FrK5Cl6 [C2/m] was studied in DFT-HSE06, where its calculated band gap equals 6.23 eV.
NiWSiO6 [#33] was studied in r2SCAN+U, where its density equals 6.15 g/cm³ and its energy above competing phases equals 87 meV/atom.
Within DFT-r2SCAN, Ba2SrAu [Cmcm] is found to have a net magnetic moment of 0.09 μB/atom.
Na2Li2TiS2O2 [#12] (at p = 8 GPa) was studied in DFT-r2SCAN, where its volume equals 12.4 Å³/atom.
Zr4Co7Si6 [#229] was studied in DFT-r2SCAN, where its magnetisation equals 0.044 T and its spin polarisation at Fermi level equals 63 %.
Within HISS, the (11-20) TlGeSbBr6 surface [#149] (thickness t = 7.1 Å) (remark: doubtful: the cells may differ in a second way, such as a distortion that only some of them made, so their differences needn't come from the stated change) is found to have a calculated band gap of 3.59 eV.
Within DFT-r2SCAN, ScHfCoRu [#99] is found to have an elastic constant (C11) of 302 GPa, an elastic constant (C12) of 79.0 GPa, an elastic constant (C13) of 72.7 GPa, an elastic constant (C33) of 283 GPa, an elastic constant (C44) of 69.3 GPa and an elastic constant (C66) of 73.5 GPa.
Sr2CuTe2F2 [#115] was studied in DFT-r2SCAN (remark: without LO-TO splitting), where its highest zone-center phonon frequency equals 284 cm-1.
Ni3Si(100) deposited on MgO(100), lattice match 2 was studied in r2SCAN+rVV10 (remark: this method failed a lab check: work of separation), where its work of separation equals 1.12 J/m².
SrOs2O6 [#162] was studied in DFT-HSE06, where its lowest optical phonon at the zone centre (negative if imaginary) equals 32.69 cm⁻¹.
Zr6Rh16Si7 [#225] was studied in DFT-r2SCAN, where its bulk modulus equals 228 GPa.
Ni_Hf in polar orthorhombic HfO2 [#29] was studied in r2SCAN with HSE06 band edges (remark: further charges may be stable), where its transition level above valence band (-1/-2) equals 1.82 eV and its transition level below conduction band (-1/-2) equals 4.26 eV.
R-3m RbLuSe2(0001) on F-43m AlAs(111)A was studied in r2SCAN+rVV10 with HSE06 band edges, where its valence offset (film less substrate) equals 1.47 eV and its conduction offset (film less substrate) equals 2.14 eV.
Within DFT-r2SCAN, Sc6Cu2In [#71] is found to have a plasma frequency of 1.28 eV, a rms Fermi velocity of 1.48 ×10⁵ m/s, a resistivity times mean free path of 49.0 ×10⁻¹⁶ Ω m², a lowest plasma frequency of 1.17 eV, a highest plasma frequency of 1.46 eV and a resistivity times mean free path along best axis of 41.3 ×10⁻¹⁶ Ω m².
LiNiPt2O6 [#12] was studied in r2SCAN+U, where its energy above hull equals 69 meV/atom, its density equals 7.95 g/cm³ and its formation energy with spin-orbit coupling equals -1.028 eV/atom.
MgHf2Pd3 [P4/mmm] was studied in DFT-r2SCAN, where its reflectance (450 nm) equals 30 %, its reflectance (550 nm) equals 49 %, its reflectance (633 nm) equals 64 % and its reflectance (650 nm) equals 66 %.
Within DFT-r2SCAN, CaPt3P [#129] is found to have an interband ε2 (0.5 eV) of 22, an interband ε2 (0.75 eV) of 30, an interband ε2 (1 eV) of 26, an interband ε2 (1.25 eV) of 26, an interband ε2 (1.5 eV) of 28 and an interband ε2 (2 eV) of 24.
Within DFT-PBEsol, V3GeN [Cmcm] (+2.4% biaxial strain in the (001) plane) is found to have a density of states within about 0.2 eV of the Fermi level of 0.786 states/eV per atom, an energy relative to the unstrained cell of 11.14 meV/atom and a mean in-plane stress, positive in tension of 6.295 GPa.
Rb2MnBr2Cl2 [#35] (superlattice with 2/2 periodicity) was studied in DFT-r2SCAN (remark: not the ground state), where its shear modulus (Hill average) equals 8.88 GPa, its Young's modulus (Hill average) equals 23.28 GPa, its largest spin moment on one atom equals 4.575 μB, its orbital moment of the most magnetic element equals 0.002 μB, its Poisson's ratio (Hill average) equals 0.310 and its longitudinal speed of sound in a polycrystal equals 3.096 km/s.
Within r2SCAN+rVV10, BeTe [#166] (300 K) is found to have a median speed (heat carriers along the best direction) of 2.0 km/s and a median lifetime (heat carriers along the best direction) of 27 ps.
Within r2SCAN+rVV10, the (011) Cs2Cd3S4 surface [#68] is found to have a surface energy of 0.46 J/m2.
Ba2HfSe4 [#11] was studied in r2SCAN+rVV10, where its nearest neighbours (Hf–Se) equals 2.48 Å and its nearest neighbours (Ba–Se) equals 3.25 Å.
Within optB88-vdW, WMo2CrN4 [P-6m2] is found to have a density of states within about 0.4 eV of the Fermi level of 0.554 states/eV per atom.
Ba4TaNbO9 [P3c1] was studied in TASK, where its calculated band gap equals 4.71 eV.
Co2NiSi3P6 [#5] (at p = 8 GPa) was studied in DFT-HSE06, where its density of states within about 0.4 eV of the Fermi level equals 0.188 states/eV per atom.
Nb_Mo in AgMoO2(PO4) [#14] (at (0.38, 0.6, 0.13) on a 4e lattice site) was studied in r2SCAN with HSE06 band edges, where its zero phonon line (electron capture at charge 0) equals 2.15 eV, its relaxation energy (electron capture at charge 0) equals 0.83 eV, its mean phonon energy (electron capture at charge 0) equals 62 meV, its classical barrier to nonradiative capture (electron capture at charge 0) equals 0.52 eV, its emission peak if radiative (electron capture at charge 0) equals 1.32 eV and its emission width at 300 K (electron capture at charge 0) equals 0.59 eV.
Ga4AlPSb4 [R3m] was studied in DFT-PBEsol (remark: doubtful: it relaxed to a cell whose proportions differ from the given one's by over 8%), where its density of states within about 0.4 eV of the Fermi level equals 0.054 states/eV per atom.
Within DFT-r2SCAN, LiCa2NSe [#123] is found to have a mean electron effective mass of 0.42 m_e.
SrZrCu4Al2 [#187] was studied in DFT-r2SCAN, where its bulk modulus equals 76 GPa.
Within DFT-r2SCAN, Cr2C [#166] is found to have a calculated least direct gap of 0.11 eV.
CaCoNi2Ga4 [#166] was studied in DFT-r2SCAN, where its shear modulus equals 51.7 GPa, its Young's modulus equals 130 GPa, its Poisson ratio equals 0.26, its density equals 6.58 g/cm³, its hydrostatic bulk modulus equals 86.0 GPa and its universal anisotropy index equals 1.5.
Within PBEsol+DMFT, TaCo3Al2 [#123] is found to have a largest lasting moment of a d shell in the paramagnet of 0.135 μB, a largest instantaneous moment of a d shell of 1.392 μB and a mass enhancement of the quasiparticles of 1.292.